Computed values

We ran r²SCAN on the SrBi₃ (1 1 1) surface (space group No. 221) (remark: on (111), next to Bi and Sr) and found that its DFT-r2SCAN energy of side-by-side H₂O dissociation products is 0.30 eV.